Computed values

compound; symmetry; system; theory; remark; result
walstromite (BaCa2Si3O9); -; Ca monovacancy (V_Ca), site multiplicity 2, Wyckoff letter i, coordinates 0.27, 0.22, 0.49; r2SCAN with HSE06 band edges; further charges may be stable; "transition level above valence band (-1/-2) 2.14 eV; transition level below conduction band (-1/-2) 4.37 eV"
CuC3NH4I; P-1; N vacancy; DFT-HSE06; -; "transition level above valence band (0/-1) 1.24 eV; transition level below conduction band (0/-1) 0.79 eV"
tetragonal Sr2TeF2; I4/mmm; Te monovacancy (V_Te); DD-RSH-CAM; further charges may be stable; "transition level above valence band (+2/+1) 2.07 eV; transition level below conduction band (+2/+1) 1.82 eV; transition level above valence band (+1/0) 2.74 eV; transition level below conduction band (+1/0) 1.14 eV"
rhombohedral lithium lead oxide (Li8PbO6); R-3; Cr dopant on a Li site (Cr_Li); DD-RSH-CAM; further charges may be stable; "transition level above valence band (+4/+3) 0.32 eV; transition level below conduction band (+4/+3) 5.53 eV; transition level above valence band (+3/+2) 3.62 eV; transition level below conduction band (+3/+2) 2.24 eV; transition level above valence band (+2/+1) 3.71 eV; transition level below conduction band (+2/+1) 2.14 eV"